DFT results

Formula & Symmetry & System & Theory & Remark & Result \\
\hline
Au5InGe & P4/mmm, tetragonal & neutral indium-site vacancy (VIn), vs. pure elements, 28 atoms/cell & HSE & doubtful: it includes the strain energy of another functional's geometry & energy of formation 1.2 eV \\
C11H14Cl2N2Sn & P-1, triclinic & - & r2SCAN+rVV10 & - & mean Bader charge on nitrogen atoms -1.32 e; mean Bader charge on hydrogen atoms 0.12 e; mean Bader charge on tin atoms 1.91 e; mean Bader charge on carbon atoms 0.04 e; mean Bader charge on chlorine atoms -0.72 e \\
LaCo2SiAs & I4mm, tetragonal & - & r2SCAN+rVV10 & - & formation energy per atom -0.8 eV per atom \\
orthorhombic TbMnO3 & - & at 600 kelvin & r2SCAN+U & - & cutoff frequency for 50% of the phonon heat transport in 100 nm grains 77 cm^-1; cutoff frequency for 90% of the phonon heat transport in 100 nm grains 437 cm^-1 \\
Dy2CuGe4O12 & P-1 & - & HSE & 4f moments left out & largest sphere-integrated Cu moment magnitude 0.77 μB \\
GaCr3HfSe8(01-12) surface & R3m, rhombohedral & top layer 2 Se, then CrSe2, from the bulk band edges & HSE & - & surface electron affinity χ 4.9 eV \\
NaAuS4O14 & P2_1/c, monoclinic & - & r²SCAN & - & bulk modulus B 17 GPa \\
ScIn3S6 & R3, rhombohedral & - & r²SCAN & - & electronic dielectric constant 7.75; lattice contribution to the static dielectric constant 12.1; refr. index 2.78; Δn 0.021; reflectivity below the band gap 0.222; electronic polarizability 36.4 Å³ per formula unit \\